DFT results

Mn3Co3Mg8O16 (C2/m) | r2SCAN+U | net magnetic moment: 8.00 μB/formula unit
Ga2SbAs (I-42d) | r2SCANh | net moment: 0.00 μB/formula unit
MgAl2Se4 (P-3m1) | HSEsol | magnetic moment: 0.00 μB per formula unit
Ruddlesden-Popper Cu2K3F7 | r2SCAN | magnetic moment per formula unit: 0.00 μB
CoNdC2 (Cc) | r2SCAN (remark: 4f moments left out; the magnetic order is undecided) | magnetic moment per formula unit: 0.00 μB
AlSbO4 (aluminum antimonate) (Cmmm) | r2SCAN | net magnetic moment: 0.00 μB per formula unit
collapsed tetragonal Ca122 | PBEsol | net moment: 0.00 μB/formula unit
IrCoAl2 (P4/mmm) | r2SCAN | net magnetic moment: 0.40 μB per formula unit
V3NiB5 (Cmcm) | r2SCAN (remark: the magnetic order is undecided) | magnetic moment: 0.21 μB per formula unit
Ga2Rb2As2O7 (P-3m1) | r2SCAN+rVV10 | magnetic moment per formula unit: 0.00 μB
In7PdAs8S32 (C2) | r2SCAN+rVV10 (remark: the magnetic order is undecided) | net magnetic moment: 1.00 μB/formula unit
LuLi (Pm-3m) | r2SCAN | magnetic moment per formula unit: 0.00 μB
Ti4CaBa3O12 (I4mm) | r2SCAN+rVV10 | net magnetic moment: 0.00 μB per formula unit
D024 Pd3Zr (P63/mmc) | r2SCAN | net magnetic moment: 0.00 μB per formula unit
ZnMn2MgGe2 (P4mm) | r2SCAN | total magnetic moment per formula unit: 0.00 μB
Sn2HfO6 (Pbcn) | r2SCAN | total magnetic moment: 0.00 μB per formula unit
SnGaNiCoGe (P3m1) | r2SCAN | net magnetic moment: 0.00 μB/formula unit
Re2N (P63/mmc) | rev-vdW-DF2 | net moment per formula unit: 0.00 μB
SrB2MnO6 (R-3) | r2SCAN (remark: other calculations of this phase find no net moment) | magnetic moment: 3.0 μB per formula unit
orthorhombic perovskite lanthanum chromite | PBE | net moment per formula unit: 0.00 μB
InCoMg (P42/mmc) | r2SCAN | magnetic moment per formula unit: 0.00 μB
BiPd6Mg5 (P4/mmm) | r2SCAN | magnetic moment: 0.00 μB/formula unit
CrSb2 (Pnnm) | r2SCAN+rVV10 | net moment: 0.00 μB/formula unit
NiBa2N2 (I4/mmm) | N12-SX (remark: other calculations of this phase find no net moment) | total magnetic moment per formula unit: 2.0 μB
GaCuGe2P4 (I-42m) | HSE06 | net moment: 0.00 μB/formula unit
CaBaSb (I4/mmm) | r2SCAN+rVV10 | magnetic moment: 0.00 μB per formula unit
Sr8Ni4O15 (P-4m2) | r2SCAN (remark: the magnetic order is undecided) | magnetic moment: 0.00 μB/formula unit
MnAs2O6 (P-31m) | LDA (remark: other calculations of this phase find no net moment) | net moment per formula unit: 5.00 μB
rock-salt ScP (Fm-3m) | r2SCAN | total magnetic moment: 0.00 μB/formula unit
AgPt5Si (P4/mmm) | r2SCAN | net magnetic moment: 0.00 μB per formula unit
VWS4 (P-6m2) | LDA | magnetic moment per formula unit: 0.00 μB
InCsF3 (Fm-3m) | r2SCAN+rVV10 | net magnetisation per formula unit: 0.00 μB